Simulation summary

ordered GaTe0.5S0.5 in Cm, no. 8 by PET-OMAD-S+D3(BJ) (machine-learned potential) => volume of the conventional unit cell (8 atoms) 192.3 Å³, volume per atom 24.04 Å³
Ni2CoSi6 in I4/mmm, no. 139 by PET-OMat-S (machine-learned potential) => unit cell volume (18 atoms) 234.8 Å³
AuCaBaTe3 in Cmcm, no. 63 by r2SCAN+rVV10 => unit-cell volume 770.9 Å³, number of atoms in the cell 24
CsCl-type CaO by DFT-r2SCAN => cell volume (Z = 1) 24.46 Å³
Cu2TeI6 in R-3 by DFT (LDA) => volume of the unit cell (hexagonal axes, 27 atoms) 872.8 Å³
Sn4Co3SrO12 in Im-3, no. 204 by PBE+U => cell volume (40 atoms) 482.0 Å³
Li2AlNbO4 in P63/mmc by DFT-r2SCAN => volume of the conventional unit cell 141.9 Å³, number of atoms in the cell 16
Co4NaO8 in R-3m, no. 166 by DFT-r2SCAN => unit cell volume (hexagonal axes, 39 atoms) 452.4 Å³, volume per atom 11.60 Å³
Li2RhSb in F-43m by DFT-r2SCAN => cell volume V 241.4 Å³, number of formula units Z 4, volume per atom 15.09 Å³
stannite-type SnZnAg2S4 by DFT-HSE06 => unit cell volume 371.7 Å³, number of formula units Z 2, volume per atom 23.23 Å³
Cr3Sc2Ge4 in P21/c, no. 14 by DFT-r2SCAN => cell volume V 296.5 Å³, number of atoms in the cell 18
NbScO4 in P-4m2, no. 115 by DFT-HSE06 => volume of the unit cell 62.83 Å³, number of atoms in the cell 6, volume per atom 10.47 Å³
Fe5B2Ga in I4/mcm by DFT-PBEsol => volume of the unit cell 317.7 Å³, number of atoms in the cell 32
InZr3C in Pm-3m, no. 221 by DFT-r2SCAN => unit cell volume (Z = 1) 95.25 Å³
NbTe3 in P21/m, no. 11 by rev-vdW-DF2 => unit cell volume 217.0 Å³, number of formula units Z 2
BaPbHf2O6 in Imm2 by BEEF-vdW => cell volume (Z = 2) 294.8 Å³
CO2 in I-4m2, no. 119 by DFT-PBEsol => cell volume (24 atoms) 192.2 Å³, volume per atom 8.008 Å³
P2O3 in P42/mcm, no. 132 by PET-MAD-S 1.6 (machine-learned potential) => conventional cell volume 108.0 Å³, number of atoms in the cell 10
BeRh3H in P4/mmm, no. 123 by DFT-PBEsol => unit cell volume 50.35 Å³, number of atoms in the cell 5
hexagonal close-packed La by DFT-PBEsol => volume of the conventional unit cell (2 atoms) 69.06 Å³
Sc4S7O23 in P1, no. 1 by DFT-r2SCAN => conventional cell volume (Z = 1) 508.6 Å³
SnSi7 in I-42m, no. 121 by DFT-PBE => cell volume V 352.4 Å³, number of formula units Z 2, volume per atom 22.03 Å³
TlCl in F-43m, no. 216 by r2SCAN+SOC => cell volume V (8 atoms) 358.8 Å³, volume per atom 44.86 Å³
SrPdPb in Pnma by DFT-PBE => unit cell volume (Z = 4) 321.4 Å³